formula	functional	remark	valence-band offset (CdSnAs₂ minus InGaSb₂) [eV]	conduction-band offset (CdSnAs₂ minus InGaSb₂) [eV]
tetragonal CdSnAs₂(100) grown on tetragonal InGaSb₂(001) [zincblende (100)], coincidence cell 3	hybrid DFT (HSE06)	not checked against measurements	-0.47	-0.40